BaRhN (space group P42/mmc) by r²SCAN → elastic constant C11 262 GPa, elastic constant C12 41.7 GPa, elastic constant C13 50.3 GPa, elastic constant C33 128 GPa, elastic constant C44 28.2 GPa, elastic constant C66 21.6 GPa
C4H5N3S (space group P21/c) by r2SCAN+rVV10 → average net Bader charge per C atom 0.48 e, average net Bader charge per H atom 0.10 e, average net Bader charge per N atom -0.87 e, average net Bader charge per S atom 0.16 e
SnCeRb₂Se₄ (space group P2/m) by r2SCAN+rVV10 → occupied Sn 5s band center relative to the valence band maximum -5.32 eV, occupation n_5p per Sn atom 1.7, occupation n_4p per Se atom 4.7, occupied Se 4p band center relative to the valence band maximum -2.19 eV
Au₄Cu₂₀La₃Ba (space group Pm) by GGA-PBEsol → average volume per atom 15.3 Å³ per atom
SnCuTb₃S₇ (space group P6₃) by r²SCAN → n (E ⊥ c) 2.677, refractive index for polarisation parallel to the c-axis 2.654
a-Nd₀.₉Al₀.₁O₁.₅/GaN heterojunction by r2SCAN with hybrid band edges (remark: a learned potential made the glass; this method failed a lab check: barrier for electrons; 4f levels left out) → conduction band offset (Nd₀.₉Al₀.₁O₁.₅ relative to GaN) 1.849 eV
InPd₃Mg₂ (space group P-3m1) by r²SCAN → ε_2^inter(3 eV) 6.0, ε_2^inter(5 eV) 5.1
In₇Y (space group Fm-3m) by r²SCAN (remark: metallic, and in good metals electrons carry most of the heat) → Wiedemann–Franz estimate of κ_e at T = 300 K 29 W/mK, Pugh's ductility index (B/G) 3.62, speed of sound (longitudinal) 3.08 km/s, shear wave velocity 1.38 km/s, average speed of sound 1.56 km/s, Debye temperature 157 K, minimum lattice thermal conductivity 0.37 W/mK
Ga₃Cr₄Y₂C₃ (space group C2/c) by r²SCAN → mean energy of the filled gallium 4p states measured from the Fermi level -3.21 eV, occupation n_2p per C atom 3.2, mean energy of the filled carbon 2p states measured from the Fermi level -3.79 eV
PuCs₂O₃ (space group Cmc2₁) by r2SCAN+U → formation energy -2.47 eV per atom
BaP₅ (space group P2₁/m) by r2SCAN+rVV10 → average volume per atom 24.2 Å³ per atom
Ni₂AgS₄ (space group Fd-3m) by r²SCAN → real permittivity ε′ at 633 nm -0.09, imaginary dielectric function ε_2(633 nm) 14
WLi₄O₅ (space group P-1), Mg-for-Li substitution (MgLi), 1a site at (0, 0, 0) by HSE (remark: further charges may be stable) → (+1/0) level relative to the valence band maximum 4.38 eV, (+1/0) level's depth below the conduction band minimum 0.68 eV
ordered Mg₀.₅Zn₀.₅Se (space group Pna2₁), positive charge carriers (holes) by HSE06 + spin-orbit coupling → thermoelectric power at 600 K and a carrier density of 1e+18 cm⁻³ 637 μV K⁻¹, thermoelectric power at 600 K and a carrier density of 1e+19 cm⁻³ 439 μV K⁻¹, thermoelectric power at 600 K and a carrier density of 1e+20 cm⁻³ 246 μV K⁻¹, thermoelectric power at 600 K and a carrier density of 1e+21 cm⁻³ 89 μV K⁻¹
Bi₂Sb₂Te₃Se₃ (space group R3m) by HSE06+D3 → formation energy -0.28 eV per atom
Al₃Fe₄ (space group I4/mmm) by MS-PBEl → net magnetization 1.27 μB/atom